Task: estimate the r2SCAN shifted to the HSE06 gap result for rhombohedral Ca13Sc6F43 in R3.
Answer: computed onset–gap separation (E_onset − E_gap) 0.00 eV, direct absorption coefficient at 589 nm 2.8 per μm and ideal PCE at 0.5 μm absorber thickness (direct transitions only) 4.0 %

Task: estimate the r2SCAN result for orthorhombic CaSc5Zn6 in Immm.
Answer: enthalpy of formation -0.4 eV/atom